Simulation summary

Compound; Symmetry; System; Method; Surface EA [eV]
tetragonal spinel LiZnNbO4(100) surface; -; terminated by a half-occupied layer of Li, with 2 O beneath, from the bulk band edges; r²SCAN; 3.04
Ba2GeSe2S2(001) surface; P21/m; Ba-terminated, with S beneath, from the bulk band edges; HSE; 2.01